Calculated properties

r²SCAN predicts that Cu1 Pd4 Ti5 (Pmmm) has a minimum Ti–Ti interatomic distance of 2.62 angstrom, a closest Ti–Cu contact distance of 2.72 angstrom, a closest Pd–Cu contact distance of 2.73 angstrom and a closest Ti–Pd contact distance of 2.77 angstrom. r²SCAN gives Ir8 La3 Sr1 (R3m) a minimum Ir–Ir interatomic distance of 2.71 angstrom, a closest La–Ir contact distance of 3.17 angstrom and a closest Sr–Ir contact distance of 3.19 angstrom. r²SCAN predicts that YSc3Zn4 (P4/mmm) has a closest Sc–Zn contact distance of 2.87 angstrom and a closest Y–Zn contact distance of 3.01 angstrom. r²SCAN gives Rb3Pr2SmO6 (C2/m) a closest Sm–O contact distance of 2.39 angstrom, a closest Pr–O contact distance of 2.44 angstrom and a closest Rb–O contact distance of 2.94 angstrom. r²SCAN+U predicts that K4 Mo1 Np3 O12 (C2/m) has a closest Np–O contact distance of 2.02 angstrom, a closest Mo–O contact distance of 2.16 angstrom and a closest K–O contact distance of 2.93 angstrom. r²SCAN predicts that Ga1 Mg1 Pt1 Zr1 (F-43m) has a closest Mg–Pt contact distance of 2.84 angstrom, a closest Zr–Ga contact distance of 2.84 angstrom and a closest Zr–Pt contact distance of 2.84 angstrom. r²SCAN predicts that LaGaN (R-3m) has a closest Ga–N contact distance of 2.06 angstrom and a closest La–N contact distance of 2.43 angstrom. r²SCAN gives MnIr5 (Cmmm) a minimum Ir–Ir interatomic distance of 2.71 angstrom and a closest Mn–Ir contact distance of 2.71 angstrom. r²SCAN predicts that Ga2 Sr3 Zn9 (Immm) has a closest Zn–Ga contact distance of 2.60 angstrom, a minimum Zn–Zn interatomic distance of 2.63 angstrom and a closest Sr–Zn contact distance of 3.16 angstrom. r²SCAN+U gives Gd1 Ni7 O12 (Im-3) a closest Ni–O contact distance of 1.87 angstrom and a closest Gd–O contact distance of 2.56 angstrom. r²SCAN gives Ni1 P1 Zr4 (P4/mcc) a minimum Ni–Ni interatomic distance of 2.68 angstrom, a minimum P–P interatomic distance of 2.68 angstrom and a closest Zr–Ni contact distance of 2.76 angstrom. r²SCAN gives Sc3P2 (Pnma) a closest Sc–P contact distance of 2.61 angstrom. r²SCAN gives Ag5 B1 F8 (I-4) a closest B–F contact distance of 1.40 angstrom and a closest Ag–F contact distance of 2.36 angstrom. r²SCAN+rVV10 predicts that CsK2CuS2 (Pnnm) has a closest Cu–S contact distance of 2.11 angstrom, a closest K–S contact distance of 3.08 angstrom and a closest Cs–S contact distance of 3.61 angstrom. r²SCAN+rVV10 predicts that Cs3KAu2Bi2 (Pm) has a closest Au–Bi contact distance of 2.73 angstrom, a closest K–Au contact distance of 3.52 angstrom and a closest Cs–Au contact distance of 3.63 angstrom. r²SCAN+rVV10 gives Ta2PdSe2S4 (C2/m) a closest Pd–S contact distance of 2.33 angstrom, a closest Pd–Se contact distance of 2.46 angstrom and a closest Ta–S contact distance of 2.48 angstrom. r²SCAN+rVV10 gives In3 Se8 Tl5 (P-42m) a closest In–Se contact distance of 2.62 angstrom and a closest Tl–Se contact distance of 2.69 angstrom. r²SCAN predicts that Cu1 Pd5 (C2/m) has a minimum Pd–Pd interatomic distance of 2.70 angstrom and a closest Pd–Cu contact distance of 2.72 angstrom.